DFT results

[PBEsol] Cd6MgZnS6Se2 (space group No. 42), biaxially strained by +3.6% in the (010) plane: V/N = 25.3 Å³/atom
[HSE06] CsAgF6 (space group No. 148): V/N = 19.2 Å³/atom